| formula | space group | case | method | wavenumber of the lowest-lying optical phonon at the Brillouin zone centre (negative if imaginary) [cm-1] |
|---|---|---|---|---|
| HfCoNiSi<sub>3</sub> | No. 160 | -1% biaxial strain in the (0001) plane | r2SCAN | 119.9 |
| BaCaTe<sub>2</sub> | No. 123 | - | PBEsol | 41.08 |
| CaZnGa<sub>2</sub> | No. 63 | - | SevenNet-0 (machine-learned potential) | 63.93 |
| Cu<sub>2</sub>In<sub>2</sub>Se<sub>3</sub>S | No. 5 | at 4 GPa | PBEsol | 50.80 |